Computed values

MnRu5 (Cm, #8)
functional: r²SCAN
E_form: -0.01 eV atom⁻¹

NaHf2N3 (Cmcm, #63)
functional: HSE06
calculated E_g (direct): 1.62 eV
calculated fundamental gap including spin–orbit effects: 1.60 eV
calculated minimum direct band gap with spin-orbit coupling: 1.60 eV

Ba2Sb2O2Se3 (C2/m)
functional: r2SCAN+rVV10
bulk modulus: 41 GPa

LiTbS2 (R-3m, #166)
functional: r²SCAN
lowest E_f (antisite pair): 0.66 eV

KPd6Se2 (R-3m, #166)
functional: r²SCAN
mean atomic volume: 22.9 Å^3/atom

Ba2BiInS5 (Cmc21, #36), substitutional cobalt impurity at the indium site
functional: r2SCAN+rVV10 with HSE06 band edges
remark: further charges may be stable
ZPL (e⁻ capture at q = 0): 1.50 eV
average phonon energy for electron capture in charge state 0: 31 meV

Ti2NiRuSb2 (I-42d, #122)
functional: HSE06 + SOC
number density of carriers of each sign without doping at 600 K: 8.6e+16 per cm³
number density of carriers of each sign without doping at 900 K: 2.2e+18 per cm³

BiTaO4 (bismuth orthotantalate) (I41/a, #88), conduction electrons
functional: r2SCAN + SOC
S (900 K, doping 1e+18 cm⁻³): -852 μV K⁻¹
S (900 K, doping 1e+19 cm⁻³): -653 μV K⁻¹
S (900 K, doping 1e+20 cm⁻³): -455 μV K⁻¹
S (900 K, doping 1e+21 cm⁻³): -256 μV K⁻¹

Nb3SeBr6Cl (P3m1, #156)
functional: r2SCAN+rVV10
E_above_hull: 9 meV per atom
E_coh per atom: 4.23 eV atom⁻¹
volumetric mass density: 5.18 g cm⁻³

Ag2InAlO4 (P-3m1, #164)
functional: r²SCAN
a-axis lattice thermal conductivity at 300 K (r2SCAN, phonon BTE): 14.32 W/m-K
lattice thermal cond. κ_latt ∥ b (T = 300 K, r2SCAN, Boltzmann eq.): 14.32 W/m-K
κ_L along c at 300 K (r2SCAN-BTE): 18.08 W/m-K
phonon mean free path at 50% cumulative lattice thermal conductivity at 300 K (BTE, r2SCAN): 41.4 nm
directionally averaged lattice thermal conductivity κ_l at 300 K for a monoisotopic composition (Peierls–Boltzmann equation, r2SCAN): 15.70 W/m-K
four-phonon (4ph) share of scattering among the phonons responsible for heat transport at 300 K from the Peierls–Boltzmann equation in r2SCAN: 12.4 %

Co3Ga (Pmmn, #59), (010) slab, half a layer of Co termination above CoGa
functional: r²SCAN
direction-averaged surface stress (tensile positive): 2.0 N/m

Cd3Ga2Cl8 (C2/m, #12)
functional: r2SCAN+rVV10
E_above_hull: 86 meV per atom
E_coh per atom: 2.77 eV atom⁻¹
volumetric mass density: 3.56 g cm⁻³

Zn2MoO4(TeO3) (P21), N on O's site, site 2a at 0.5 0.11 0.73, in the growth that favours it most
functional: r2SCAN with HSE06 band edges
formation energy ΔE_f with the Fermi level at the center of the bandgap: 3.37 eV

BiRhSbO6 (P-31c, #163)
functional: r²SCAN
electric field gradient (EFG) V_zz at bismuth nuclei: -12.2 ×10²¹ V/m²
asymmetry parameter of the electric field gradient at Bi: 0.00
magnitude of the Bi quadrupole coupling constant: 124 MHz
maximum bismuth nuclear quadrupole resonance (NQR) frequency: 20.7 MHz
electric field gradient (EFG) V_zz at rhodium nuclei: -4.71 ×10²¹ V/m²
asymmetry parameter of the electric field gradient at Rh: 0.00

UP2S7 (Fddd)
functional: r2SCAN+rVV10
E_above_hull: 0.0 meV per atom
E_coh per atom: 4.21 eV atom⁻¹
volumetric mass density: 3.39 g cm⁻³
spin-orbit-corrected formation energy per atom: -0.746 eV atom⁻¹

TiCl4 (tetrachlorotitanium) (P21/c, #14)
functional: r2SCAN+rVV10 shifted to the HSE06 gap
RI (long-wavelength limit): 1.85
electronic part of the relative permittivity (ε_el): 3.42
index of refraction at 589 nm: 1.91
long-wavelength Δn: 0.002
birefringence at 589 nm: 0.002
reciprocal dispersive power: 20

Cs2CaCl2I2 (I4/mmm, #139), +3% uniaxial strain along [100]
functional: r²SCAN
static ε_r: 6.3

SrAu3Ga (P63/mmc, #194)
functional: r²SCAN
abs. cross section per particle volume (small sphere in water, 400–700 nm): 20 μm²/μm³
abs. cross section per particle volume (small sphere in water, 700–1350 nm): 4.2 μm²/μm³

FeCoSi (Pnma, #62)
functional: r²SCAN
shear modulus μ: 89 GPa
Young's modulus of elasticity: 232 GPa

CaYGa3 (Cmcm)
functional: r²SCAN
imaginary part of the interband dielectric function at 0.5 eV: 30
imaginary part of the interband dielectric function at 0.75 eV: 23
imaginary part of the interband dielectric function at 1 eV: 22
imaginary part of the interband dielectric function at 1.25 eV: 22
imaginary part of the interband dielectric function at 1.5 eV: 21
imaginary part of the interband dielectric function at 2 eV: 17

LiB (lithium monoboride) (P63/mmc, #194)
functional: r²SCAN
remark: doubtful
lowest optical phonon frequency at Γ (imaginary shown as negative): 101.2 cm^-1

NaBiVCl6 (P-31c)
functional: r2SCAN+U+rVV10
E_above_hull: 7 meV per atom
volumetric mass density: 3.58 g cm⁻³
spin-orbit-corrected formation energy per atom: -1.460 eV atom⁻¹

normal spinel magnesium aluminium oxide, -0.8% biaxial strain in the (111) plane
functional: r²SCAN
strain energy per atom: 1.924 meV per atom
average in-plane stress (tensile positive): -3.800 GPa

Rb2ReI4Br2 (C2/m, #12)
functional: r2SCAN+rVV10
occupation n_4p per Rb atom: 6.0
band center ε_4p − E_VBM of occupied Rb states: -10.18 eV
occupation n_5d per Re atom: 5.4
band center ε_5d − E_VBM of occupied Re states: -2.72 eV
occupation n_5p per I atom: 5.4
band center ε_5p − E_VBM of occupied I states: -1.73 eV

silver iodide (110)/indium phosphide (110) interface
functional: r2SCAN+rVV10 with HSE06 band edges
valence band lineup (AgI measured from InP): -0.293 eV
conduction band lineup (AgI measured from InP): 0.601 eV

LuRu3B2 (P6/mmm, #191), (11-20) slab
functional: r²SCAN
surface formation energy: 2.27 J m-2

MgSe2O7 (P-1, #2)
functional: r²SCAN
bulk modulus: 29 GPa

HoMn2Ge2 (I4/mmm)
functional: r²SCAN
mean atomic volume: 17.9 Å^3/atom

AuSn2P (R-3m, #166)
functional: r²SCAN
real part of the dielectric function at 633 nm: -21
Im(ε) at 633 nm: 27

ScZr2N3 (Immm, #71)
functional: r²SCAN
visible light transmission (VLT) through a 10 nm film: 81 %
hyperbolic window width: 0.00 eV
average interband contribution to Im(ε) in the 800–2500 nm range: 11

Ta3Mn2Fe (P4/mmm, #123)
functional: HSE06
remark: doubtful: the cell isn't fully relaxed
D(E) averaged from about 0.2 eV below to about 0.2 eV above E_F: 0.328 states/eV per atom
spin polarisation of the electronic states near the Fermi level: 48.51 %
maximum spin magnetic moment on a single atom: 2.066 Bohr magnetons

CoMo2S4 (C2/c, #15)
functional: r²SCAN
average QTAIM atomic volume of Co: 10.3 Å^3
average QTAIM atomic volume of Mo: 12.6 Å^3
average QTAIM atomic volume of S: 19.2 Å^3